Simulation summary

Crystal; Symmetry; Theory; Spectral reflectance R(λ) at 450 nm [%]; Spectral reflectance R(λ) at 550 nm [%]; Spectral reflectance R(λ) at 633 nm [%]; Spectral reflectance R(λ) at 650 nm [%]
tetragonal LaNbGe; P4/nmm; DFT (r2SCAN); 52; 52; 50; 51
orthorhombic CeEu2Si4; Immm; DFT (r2SCAN); 42; 41; 40; 41
La3Mg7Pt4; C2/m; DFT (r2SCAN); 50; 59; 64; 65
orthorhombic LaLuNi2Al4; Amm2; DFT (r2SCAN); 51; 56; 55; 55
monoclinic LaCu2Sn2; P2_1/m; DFT (r2SCAN); 51; 52; 53; 53
hexagonal Ca3PtGa3Sn2; P-62m; DFT (r2SCAN); 52; 61; 57; 58
monoclinic La3Pd4In2; C2/m; DFT (r2SCAN); 40; 47; 55; 56
tetragonal ZrBi; P4/nmm; r2SCAN+rVV10; 50; 53; 52; 52